HSE06 hybrid DFT predicts that the Mg₂TaN₃ (0 1 0) surface (Cmc2₁) (Mg₂TaN₃ termination above Mg₂TaN₃, from the bulk band edges) has a surface electron affinity of 0.83 eV. optPBE-vdW gives the CsRb₄F₅ (1 0 0) surface (C2/m) (17.4-Å-thick slab) a surface electron affinity of 1.99 eV.